First-principles data

Ca$_5$Sn$_2$As$_6$ in Pbam, #55 / r²SCAN+rVV10 / electric field gradient V$_{zz}$ at Sn: -2.55 ×10²¹ V/m² / η$_Q$(Sn): 0.74
Ta$_{14}$NbRh in Cmmm, #65 / r2SCAN / ε″ (interband, 0.5 eV): 121 / ε″ (interband, 0.75 eV): 46 / ε″ (interband, 1 eV): 29 / ε″ (interband, 1.25 eV): 23 / ε″ (interband, 1.5 eV): 20 / ε″ (interband, 2 eV): 16
NiIrGe$_2$ in Pmc2$_1$, #26 / r2SCAN / electric field gradient V$_{zz}$ at Ni: -1.85 ×10²¹ V/m² / η$_Q$(Ni): 0.77 / unsigned quadrupole coupling constant (QCC) of Ni: 7.23 MHz / frequency of the uppermost Ni NQR line: 3.96 MHz
V$_2$Ni$_3$Ga in Cmmm, #65 / r2SCAN / average volume of vanadium atoms by Bader partitioning: 10.1 Å3 / average volume of nickel atoms by Bader partitioning: 13.2 Å3 / average volume of gallium atoms by Bader partitioning: 12.9 Å3
a-As$_{48}$Se$_{26}$Si$_8$Te$_{18}$ / r²SCAN+rVV10 (remark: a learned potential made the glass; this method failed its lab check; its conductivities tend to be low) / Allen-Feldman thermal conductivity at 300 K: 0.131 W/(m K) / thermal diffusivity D at T = 300 K: 0.0995 mm²/s
Ba$_3$ZrSn$_2$O$_9$ in P$\bar{3}$m1, #164, (01$\bar{1}$1) surface plane, outermost layer ZrSn$_2$O$_6$, subsurface Ba$_3$O$_3$ and, on the other side, outermost layer Ba$_3$O$_3$, subsurface ZrSn$_2$O$_6$ / r2SCAN / mean E$_{surf}$: 1.20 J/m2 / energy of occupied surface states above the valence band maximum: 0.49 eV / onset of empty surface states below the bulk CB edge: 1.23 eV / isotropic part of the mean tensile surface stress: 2.2 N/m
SrFeSn3 in I4mm / r2SCAN / average volume per atom: 25.8 Å³ per atom
Ca$_4$ZnO$_5$ in I4/m, #87 / HSE06 / calculated minimum direct energy gap: 4.94 eV
C$_{15}$H$_{17}$NO$_4$ in P2$_1$, #4 / r²SCAN+rVV10 / ΔE$_{hull}$: 197 meV per atom / E$_{coh}$: 4.88 eV/atom / ρ: 1.41 g/cm^3
WCo10B3 in Fm-3m / r2SCAN / magnetisation μ$_{0M}$: 0.91 T / P(E$_F$): -48 %
rock-salt scandium monoantimonide / r²SCAN+rVV10 / pressure dependence ∂ν$_i$/∂P of the highest-frequency vibration: 6.1 cm-1/GPa / Grüneisen parameter of the highest-frequency mode: 2.03 / lowest mode Grüneisen parameter γ$_i$, excluding modes below 50 cm-1: 2.03 / K$_0$: 72 GPa [experiment: bulk modulus = 58 GPa]
Sr$_3$La$_4$O$_9$ in R3, #146 / r2SCAN / refractive index for light polarized perpendicular to the c axis: 1.951 / index of refraction for c-polarized light: 1.940
Mn$_2$TiSb in Fm$\bar{3}$m, #225 / r2SCAN / Drude plasma energy ħΩ_p: 2.89 eV / square root of the mean-square Fermi velocity: 4.07 ×10⁵ m/s / ρ$_0$ × λ: 26.1 ×10⁻¹⁶ Ω m² / transport spin polarisation: 31 %
Ba$_3$Sc$_2$HfO$_9$ in P$\bar{3}$m1, #164, +1% equibiaxial strain in (0001), other strain components zero / SevenNet-0 (machine-learned potential) / total energy per atom referenced to zero strain: 2.554 meV per atom / average in-plane stress (σ$_{xx}$ + σ$_{yy}$)/2 (tensile > 0): 2.675 GPa
LaHfIn$_6$ in P4/mmm, #123 / r2SCAN / stiffness matrix element C$_{11}$: 103 GPa / stiffness matrix element C$_{12}$: 48.7 GPa / stiffness matrix element C$_{13}$: 47.5 GPa / stiffness matrix element C$_{33}$: 104 GPa / stiffness matrix element C$_{44}$: 31.1 GPa / stiffness matrix element C$_{66}$: 26.7 GPa
Ba2NiLi3Si2 in P3m1 / PBEsol / lowest zone-center optical phonon frequency (negative if imaginary): 31.62 1/cm
InGaSnGe$_2$Te in Pmma, #51, (102) surface plane / r²SCAN+rVV10 / work function Φ: 4.28 eV
Mn$_9$Cd$_3$CN$_2$ in P$\bar{3}$m1, #164 / HSE06 (remark: doubtful: it includes the strain energy of another functional's geometry) / E$_f$: -0.10 eV/atom
SrGeP$_2$ in I$\bar{4}$2d, #122 / SCAN0 / calculated smallest valence-to-conduction band gap at the same k-point: 2.797 eV
ScRhZn$_4$ in F$\bar{4}$3m, #216 / r²SCAN shifted to the HSE06 gap / coefficient of direct absorption for 589 nm light: 83 per μm / limiting efficiency of a 0.5-micrometre-thick solar cell based on the direct absorption spectrum: 13.2 %
In$_2$SnTe in I$\bar{4}$2d, #122 / GW (G0W0@HSE06) / calculated minimum direct energy gap: 0.35 eV / quasiparticle residue at the top of the valence band: 0.74 / QP weight at the CBM: 0.76
Sr$_2$PdP in P2$_1$/m, #11 / r²SCAN+rVV10 / worst-axis ρ$_{0λ}$: 84.8 ×10⁻¹⁶ Ω m² / transport spin polarisation: -8 %
InSbS$_4$ in P2/m, #10, (001) surface plane, outermost layer 2 S, subsurface InSb, from the bulk band edges / r²SCAN+rVV10 / surface ionization potential: 6.60 eV
Ni$_3$Ti$_3$Te$_2$O$_{16}$ in Cm, #8 / r²SCAN+U and HSE06 / high-frequency dielectric constant ε$_∞$: 5.02 / ε$_{ionic}$: 12.8 / refr. index: 2.24 / birefringence magnitude: 0.391 / sub-bandgap reflectance: 0.146 / electronic contribution to the polarizability: 37.6 Å³ per formula unit
In8N3As5 in I-4m2, Te substituting for As (site 2 of 2), 1 in 10 / HSE06 / energy of substitution: -0.10 eV
C$_3$H$_{10}$CaCl$_2$N$_2$O$_4$ in P$\bar{1}$, #2 / r²SCAN+rVV10 / Pugh's ductility index (B/G): 2.48 / speed of longitudinal sound waves: 4.28 km s⁻¹ / S-wave velocity V$_S$: 2.19 km s⁻¹ / mean sound speed: 2.45 km s⁻¹ / Debye temperature T$_D$: 330 K / theoretical minimum κ$_L$: 0.98 W/(m K)
BeZnS$_2$ in P$\bar{4}$m2, #115, pressurized to 6 GPa / PBEsol+D3(BJ) / average volume per atom: 15.3 Å³ per atom
scandium sesquisulfide (Sc$_2$S$_3$) in Fddd, #70, free carriers (electrons) / r²SCAN + SOC / maximum PF/τ at 300 K: 12 ×10¹⁰ W/(m K² s) / maximum PF/τ at 600 K: 30 ×10¹⁰ W/(m K² s) / maximum PF/τ at 900 K: 47 ×10¹⁰ W/(m K² s)
CaIr$_2$In$_2$ in I4/mmm, #139, relaxed from Fmmm / MACE-MPA-0 (machine-learned potential) (remark: without LO-TO splitting) / highest-frequency Γ mode without LO–TO splitting: 181 1/cm
SrMg$_6$Si$_2$ in C2/m, #12 / r2SCAN / B$_0$: 42 GPa
Mg$_6$Ni in P$\bar{1}$, #2, (1$\bar{2}$0) surface plane, non-spin-polarized / r2SCAN / work function Φ: 3.82 eV
Na$_6$OTe$_2$ in Fm$\bar{3}$m, #225 / r²SCAN+D3(BJ)-ATM / average volume per atom: 24.0 Å³ per atom